Computed values

Calculations on ordered Ba0.5Sr0.5IrSi (P4mm, No. 99) with r²SCAN+rVV10 yield a colour CIELAB (L*) of 69, a colour CIELAB (a*) of -2, a colour CIELAB (b*) of 12 and a colour CIELAB (C*) of 12.